First-principles data

r2SCAN meta-GGA predicts that K4NaNb3O10 (space group Cm) has a theoretical band gap of 3.7 eV.